Calculated properties

DFT (r2SCAN) run on BaB2S4 (space group Cc, no. 9) finished: unit-cell volume (Z = 4) = 606.2 Å³
DFT (r2SCAN) run on Nd5O4(TeO3)2Cl3 (space group C2/m) finished: unit-cell volume (40 atoms) = 737.6 Å³, volume per atom = 18.44 Å³